DFT results

[DFT (r2SCAN)] TiW (space group Cmmm, no. 65): mean onsite force constant of the titanium atoms = 133 N/m, mean onsite force constant of the tungsten atoms = 197 N/m
[r2SCAN+rVV10] C₁₀H₁₃ClN₄O₃ (space group P1̄, no. 2): average Bader charge of C = 0.74 e, average Bader charge of H = 0.14 e, average Bader charge of O = -1.25 e, average Bader charge of N = -1.30 e, average Bader charge of Cl = -0.32 e